Q: What does HSE06 give for La4O4TeS (Cmmm) (remark: doubtful: it includes the strain energy of another functional's geometry)?
A: The E_mix (ref. La2O2Te and La2O2S, both I4/mmm) is 19.20 meV/atom.